C12H16N3O2 [C2/c, monoclinic] | r²SCAN+rVV10 | C–H nearest-neighbor distance: 1.08 angstrom | O–N nearest-neighbor distance: 1.27 angstrom | C–N nearest-neighbor distance: 1.34 angstrom | closest C–C contact distance: 1.39 angstrom
vanadium antimonate [P21/c, monoclinic] | r²SCAN shifted to the HSE06 gap | n∞: 2.16 | high-frequency dielectric constant: 4.65 | index of refraction at 589 nm: 2.29 | zero-frequency electronic birefringence Δn(0): 0.133 | birefringence (λ = 589 nm): 0.219 | Abbe number Vd: 6.1
Sc4Ru2Zn [R-3m, rhombohedral] | r²SCAN | DOS(EF): 0.74 per eV per atom
K2LiPS4 [Fddd, orthorhombic] | r²SCAN+rVV10 shifted to the HSE06 gap | n∞: 1.93 | high-frequency dielectric constant: 3.72 | index of refraction at 589 nm: 1.98 | zero-frequency electronic birefringence Δn(0): 0.018 | birefringence (λ = 589 nm): 0.021 | Abbe number Vd: 23
Pb2HgSe2Te [Cm, monoclinic] | PET-MAD-S 1.6 (machine-learned potential) | cell volume per atom: 31.8 A^3/atom
scandium(III) oxide [R-3c, rhombohedral] | r²SCAN | net magnetic moment μ: 0.00 μ_B/atom
In3SnSe4 [I4/mmm, tetragonal] | r²SCAN+rVV10 | volume-specific absorption cross-section σ_abs/V of a small sphere in H₂O (400–700 nm): 11 μm²/μm³ | volume-specific absorption cross-section σ_abs/V of a small sphere in H₂O (700–1350 nm): 12 μm²/μm³
Sc4AlGe7 [I-4m2, tetragonal] | r²SCAN | unscreened Drude plasma energy: 4.16 eV | smallest eigenvalue of the unscreened plasma frequency tensor: 2.07 eV | lowest plasmon energy: 16.61 eV | quasi-static Q_LSPR (−ε1/ε2) at 633 nm: 0.10 | absorptance averaged over the solar spectrum in the opaque limit: 38 % | luminous transmittance of a 10 nm thick film: 21 %
Cd3ZnSeTe3 [R3m, rhombohedral] | r²SCAN | minimum optical phonon frequency ω_min at the Γ point (imaginary modes negative): 24.49 cm⁻¹
ordered Zn0.5Cd0.5As2 [F222, orthorhombic], 1:1 superlattice | GGA-PBEsol | conduction-band effective mass: 0.08 m_e
Au5Zn4Pb [P4/mmm, tetragonal] | GGA-PBEsol (remark: without LO-TO splitting) | ω_max(Γ): 162 cm⁻¹
CuAg3Hg2Si2S8 [P1, triclinic], at a pressure of 1.5 GPa | AM05 | calculated E_gap: 0.85 eV